Formula  Symmetry  System  Method  Remark  Result
tetragonal Rb₂TlTaO₄  I-4, #82  -  r2SCAN  -  enthalpy of formation -2.2 eV per atom
C6H12O14P2Zn  P-1  holes  HSE06 with spin–orbit coupling  The holes are so heavy that they may hop rather than move in bands, which the calculation assumes  300 K Seebeck coefficient when doped to 1e+18 carriers per cubic centimeter 721 μV K⁻¹; 300 K Seebeck coefficient when doped to 1e+19 carriers per cubic centimeter 523 μV K⁻¹; 300 K Seebeck coefficient when doped to 1e+20 carriers per cubic centimeter 325 μV K⁻¹; 300 K Seebeck coefficient when doped to 1e+21 carriers per cubic centimeter 139 μV K⁻¹
cubic CdS (110) on rhombohedral Sr₂NI (10-14)  -  -  r²SCAN+rVV10  -  separation work 0.69 J/m2; shortest interfacial contact distance 2.29 Å; dipole-induced potential shift at the interface 1.42 eV
cubic ordered Ge₀.₁₂₅Si₀.₈₇₅  P-43m, #215  interstitial H atom (Hᵢ), growth conditions most conducive to defect formation  r²SCAN with HSE06 band edges  -  formation energy at the VBM for charge state +1 1.57 eV; formation energy at the VBM for charge state 0 2.37 eV; formation energy at the VBM for charge state -1 2.92 eV